AM05 run on rhombohedral BaBiO3 (R-3) finished: density of states within about 0.4 eV of the Fermi level = 0.121 states/eV per atom
r2SCAN meta-GGA run on Fe3AlGe2 (Cmmm) finished: density of states within about 0.4 eV of the Fermi level = 0.443 states/eV per atom, spin polarisation near the Fermi level = -20.42 %, highest zone-centre vibration of the computed cell = 385.6 cm⁻¹, largest spin moment on one atom = 2.232 μB
HSE06 hybrid DFT run on Au13Cu3 (Amm2), Pt substituting for Au (site 4 of 7), 1 in 26 finished: density of states within about 0.4 eV of the Fermi level = 0.227 states/eV per atom
r2SCAN meta-GGA run on SrCaAg (I4mm) finished: density of states within about 0.4 eV of the Fermi level = 0.839 states/eV per atom
vdW-DF2 run on Ta2MoZn (P4/mmm), neutral Ta-on-Zn antisite (TaZn), calculated in a cell of 32 atoms finished: density of states within about 0.4 eV of the Fermi level = 0.569 states/eV per atom
DFT (PBEsol) run on Nb4N5 (I4/m), Hf at the Nb position (HfNb), 1/16 substitution finished: density of states within about 0.4 eV of the Fermi level = 0.230 states/eV per atom
DFT-LDA run on full-Heusler MnRu2Sb, Fe at the Mn position (FeMn), 1/8 substitution finished: density of states within about 0.4 eV of the Fermi level = 0.653 states/eV per atom, spin polarisation near the Fermi level = 54.05 %, net spin moment of the cell = 32.31 μB, largest spin moment on one atom = 3.322 μB
revTPSS run on NbV2Ir5 (Amm2) finished: density of states within about 0.4 eV of the Fermi level = 0.804 states/eV per atom
WC run on Rh8PbGe5Si2 (Pm), far pair finished: density of states within about 0.4 eV of the Fermi level = 0.466 states/eV per atom
DFT-LDA run on Sr4Hg3Ga (Pmm2) finished: density of states within about 0.4 eV of the Fermi level = 0.850 states/eV per atom
r2SCAN meta-GGA run on HfAs2 (Pnma) finished: density of states within about 0.4 eV of the Fermi level = 0.125 states/eV per atom
DFT (PBEsol) run on Hf3ZrO (Pm-3m) finished: density of states within about 0.4 eV of the Fermi level = 0.751 states/eV per atom, shear modulus (Hill average) = 79.13 GPa, Young's modulus (Hill average) = 201.1 GPa, elastic constant C11 = 226.6 GPa, elastic constant C12 = 105.9 GPa, elastic constant C44 = 94.88 GPa
DFT (PBEsol) run on Cr2Ir (Fd-3m) finished: density of states within about 0.4 eV of the Fermi level = 0.812 states/eV per atom
DFT (PBEsol) run on Y6Rh5Pd (Cmmm), neutral missing Y atom (VY) (next to 2 Pd and 6 Rh), calculated in a cell of 36 atoms finished: density of states within about 0.4 eV of the Fermi level = 0.496 states/eV per atom
mBEEF run on SnSi (P2_1) finished: density of states within about 0.4 eV of the Fermi level = 0.256 states/eV per atom
DFT (PBEsol) run on Re3FeCo4 (I4/mmm) finished: density of states within about 0.4 eV of the Fermi level = 1.053 states/eV per atom, shear modulus (Hill average) = 157.4 GPa, Young's modulus (Hill average) = 405.0 GPa, highest zone-centre vibration of the computed cell = 261.2 cm⁻¹, largest spin moment on one atom = 1.905 μB, Poisson's ratio (Hill average) = 0.287
rMS-RPBEl run on Ta5B2Ge (Fmmm), Hf at the Ta position (HfTa) (4-fold site), 1/20 substitution finished: density of states within about 0.4 eV of the Fermi level = 0.383 states/eV per atom
HSE06 hybrid DFT run on Mg3Y3PdGa2 (P31m), neutral Ga-on-Mg antisite, 27-atom cell finished: density of states within about 0.4 eV of the Fermi level = 0.479 states/eV per atom
r2SCAN+rVV10 run on Mg2IrCuO6 (R3) finished: density of states within about 0.4 eV of the Fermi level = 0.559 states/eV per atom
DFT (PBEsol) run on A15 Ta3Sn, W at the Sn position (WSn), 1/8 substitution finished: density of states within about 0.4 eV of the Fermi level = 0.914 states/eV per atom
TM run on Ca5Au2Sn (Fmmm), neutral Sn-on-Ca antisite (SnCa) (site 1 of 3), calculated in a cell of 32 atoms finished: density of states within about 0.4 eV of the Fermi level = 0.635 states/eV per atom
r2SCAN meta-GGA run on Fe3O4 (Amm2), Ca at the Fe position (CaFe) (site 1 of 2), 1/18 substitution (remark: doubtful: the cells may differ in a second way, such as a distortion that only some of them made, so their differences needn't come from the stated change) finished: density of states within about 0.4 eV of the Fermi level = 0.261 states/eV per atom
r2SCAN+D3(BJ)+SOC run on ZrAu2Ga (Fm-3m), Cd at the Au position (CdAu), 1/16 substitution finished: density of states within about 0.4 eV of the Fermi level = 0.346 states/eV per atom
DFT (PBEsol) run on Cu2InSeS2 (Cc), As at the Se position (AsSe), 1/6 substitution finished: density of states within about 0.4 eV of the Fermi level = 0.444 states/eV per atom